Task: estimate the rev-vdW-DF2 result for Se1 Ta1 Te1 (P63mc).
Answer: cell volume V (Z = 2) 147.9 Å³

Task: estimate the DFT-r2SCAN result for NbCo7 (Fm-3m).
Answer: cell volume V 369.0 Å³ and number of formula units Z 4

Q: What does SevenNet-l3i5 (machine-learned potential) give for As1 In4 Na4 P3 (P1)?
A: The cell volume V (12 atoms) is 318.3 Å³.

Task: estimate the DFT-PBEsol result for Ag1 Cu2 Ga1 (P-6m2).
Answer: cell volume V (Z = 1) 54.98 Å³

Task: estimate the AM05 result for Cu2 Pd1 Sn2 (P-6m2).
Answer: cell volume V 87.95 Å³ and number of formula units Z 1

Task: estimate the SevenNet-0 (machine-learned potential) result for epsilon-Ti2N (P42/mnm).
Answer: cell volume V (Z = 2) 74.65 Å³ and volume per atom 12.44 Å³

Q: What does DFT-r2SCAN give for Ni1 Si1 Ti2 (P4/mmm)?
A: The cell volume V (4 atoms) is 54.49 Å³ and the volume per atom is 13.62 Å³.

Q: What does PET-OMAD-S (machine-learned potential) give for Ca1 In1 P1 (P3m1)?
A: The cell volume V (Z = 1) is 75.33 Å³.

Q: What does r2SCAN+U give for As1 Mn2 O5 (Pnnm)?
A: The cell volume V is 446.7 Å³ and the number of atoms in the cell is 32.

Task: estimate the rSCAN result for Ge3 Pt4 Si1 (Pm).
Answer: cell volume V 129.1 Å³ and number of formula units Z 1

Task: estimate the DFT-PBEsol result for Cu2InGaTe4 (I-4).
Answer: cell volume V 451.3 Å³, number of formula units Z 2 and volume per atom 28.21 Å³

Task: estimate the vdW-DF2 result for C1 Hf1 In1 Ti2 (P4/mmm).
Answer: cell volume V (Z = 1) 86.18 Å³ and volume per atom 17.24 Å³

Q: What does DFT-PBEsol give for Cd2 Mg5 Se7 (Immm)?
A: The cell volume V (Z = 2) is 586.1 Å³.

Task: estimate the PET-OMat-S (machine-learned potential) result for Ge1 Si1 Ta1 (Fdd2).
Answer: cell volume V 374.5 Å³, number of atoms in the cell 24 and volume per atom 15.60 Å³

Q: What does DFT-r2SCAN give for ordered Ga1.5Al0.5O3 (Pna21)?
A: The cell volume V (40 atoms) is 394.4 Å³.

Task: estimate the MACE-MPA-0 (machine-learned potential) result for Ag1 Al1 Mo1 Nb1 (P4mm).
Answer: cell volume V (Z = 1) 68.22 Å³ and volume per atom 17.06 Å³

Task: estimate the DFT-PBEsol result for Co3 Fe3 Pt2 (Fmmm).
Answer: cell volume V (Z = 4) 385.5 Å³ and volume per atom 12.05 Å³

Q: What does r2SCAN+U give for Ba2 O6 Pu1 Ti1 (Fm-3m)?
A: The cell volume V is 591.6 Å³ and the number of formula units Z is 4.

Task: estimate the DFT-r2SCAN result for face-centered cubic Sr.
Answer: cell volume V 225.9 Å³ and number of atoms in the cell 4

Task: estimate the DFT-HSE06 result for Ca2 Sb2 Se1 Sr2 (I4/mmm).
Answer: cell volume V 488.4 Å³, number of atoms in the cell 14 and volume per atom 34.89 Å³

Task: estimate the PET-OMAD-S (machine-learned potential) result for Ga2 Y1 (P6/mmm).
Answer: cell volume V (Z = 1) 60.53 Å³

Q: What does PET-OMAD-S+D3(BJ) (machine-learned potential) give for In2Ga3P3As2 (Cm)?
A: The cell volume V is 449.3 Å³, the number of atoms in the cell is 20 and the volume per atom is 22.46 Å³.

Q: What does PBEsol+D3(BJ) give for LiHgBr3 (C2/m)?
A: The cell volume V (Z = 4) is 522.8 Å³.

Q: What does MS-B86bl give for L12 Fe3Pt (Pm-3m)?
A: The cell volume V is 51.54 Å³ and the number of atoms in the cell is 4.

Q: What does DFT (LDA) give for Nb2 Pt1 S4 Se2 (P3m1)?
A: The cell volume V (Z = 1) is 169.9 Å³ and the volume per atom is 18.87 Å³.

Q: What does DFT-r2SCAN give for Cd2 Cs3 Pb2 Rb1 (Pm)?
A: The cell volume V is 374.7 Å³, the number of formula units Z is 1 and the volume per atom is 46.84 Å³.

Task: estimate the DFT (LDA) result for Cd1 Hg1 S1 Te1 (R3m).
Answer: cell volume V (hexagonal axes) 344.8 Å³, number of formula units Z 3 and volume per atom 28.73 Å³

Task: estimate the PET-OMAD-S (machine-learned potential) result for Ag3 Al3 Au1 Sb1 (Pmm2).
Answer: cell volume V 144.6 Å³, number of formula units Z 1 and volume per atom 18.08 Å³

Q: What does r2SCAN+rVV10 give for Al2 Se4 Zn1 (I-4)?
A: The cell volume V (14 atoms) is 332.6 Å³.

Task: estimate the DFT-PBE result for rutile TiO2 (P42/mnm).
Answer: cell volume V 64.01 Å³ and number of formula units Z 2

Task: estimate the DFT-PBEsol result for Ge6 S1 Se4 Te1 (Cm).
Answer: cell volume V 531.3 Å³ and number of atoms in the cell 24

Q: What does r2SCANh+SOC give for S4 Se1 Te1 Y4 (C2/m)?
A: The cell volume V is 579.0 Å³ and the number of formula units Z is 2.